Simulation summary

Ga3AlNAs3 (Pmm2) was studied in DFT-PBEsol, where its unit cell volume equals 154.9 Å³ and its number of atoms in the cell equals 8.

Within DFT-r2SCAN, titanium monotelluride (Pnma, No. 62) is found to have a unit cell volume of 172.6 Å³ and a number of formula units Z of 4.

Within DFT-PBEsol, Sc2NiAs (Amm2, No. 38) is found to have a unit cell volume of 137.5 Å³, a number of atoms in the cell of 8 and a volume per atom of 17.19 Å³.

Ag2ZrCl6 (P-31m, No. 162) was studied in DFT-PBEsol, where its unit cell volume equals 210.4 Å³, its number of formula units Z equals 1 and its volume per atom equals 23.38 Å³.

Ga2PAs (Cm, No. 8) was studied in GFN1-xTB (tight binding), where its unit cell volume equals 370.7 Å³ and its number of formula units Z equals 4.

MnCoAl5 (P4/mmm, No. 123) was studied in DFT-r2SCAN, where its unit cell volume equals 103.1 Å³ and its number of formula units Z equals 1.

Within WC, Nb5VIn2 (I4/mmm, No. 139) is found to have a unit cell volume of 285.4 Å³ and a number of atoms in the cell of 16.

Within PET-OMAD-S (machine-learned potential), In2Ga4Al6As3P9 (P1) is found to have a unit cell volume of 521.2 Å³ and a number of atoms in the cell of 24.